Computed values

vdW-DF2 gives a neutral Ge monovacancy (VGe) in Ba4 Ge1 P1 in #70 (24-site supercell, all Δμ = 0 relative to the elemental phases) (remark: doubtful: it includes the strain energy of another functional's geometry) an E_form of 2.39 eV.